Computed values

Pnma YF3(010) on F-43m SiGe(110) was studied in r²SCAN+rVV10, where its work of interfacial separation equals 0.51 J m⁻², its minimum distance across the interface d_min equals 1.70 Å and its interface dipole Δ equals -0.73 eV.

Within r²SCAN+rVV10, an orthorhombic Pd7Se4(110)/orthorhombic Ag3Sn(100) stack is found to have a work of interfacial separation of 1.94 J m⁻² and a minimum distance across the interface d_min of 2.62 Å.

a trigonal SrMg2Sb2(10-11)/trigonal CaMg2Bi2(10-11) stack was studied in r²SCAN+rVV10, where its work of interfacial separation equals 1.06 J m⁻², its minimum distance across the interface d_min equals 2.85 Å and its interface dipole Δ equals -0.334 eV.

a hexagonal TiSe(10-10)/cubic ScPd3(111) stack was studied in r²SCAN+rVV10, where its work of interfacial separation equals 2.05 J m⁻², its minimum distance across the interface d_min equals 2.44 Å and its junction contact potential equals -0.561 eV.